At the r2SCAN+U level, CrO (space group Cccm) shows an energy offset ΔE to the next same-spin valence band of 0.42 eV.

At the r2SCAN+U level, Tl2CuNiCl6 (space group I4/mmm) shows an energy offset ΔE to the next same-spin valence band of 0.00 eV.

According to r2SCAN+rVV10, Tl3Bi2NpSe6 (space group C2/m) has an energy offset ΔE to the next same-spin valence band of 0.14 eV.

At the r2SCAN level, pyrochlore Tb₂Ru₂O₇ shows an energy offset ΔE to the next same-spin valence band of 0.00 eV.

At the r2SCAN+U level, MnVF₅ (space group Immm) shows an energy offset ΔE to the next same-spin valence band of 0.04 eV.

According to r2SCAN, Cs₃Ac₃PuO₈ (space group R3̄m) has an energy offset ΔE to the next same-spin valence band of 0.00 eV.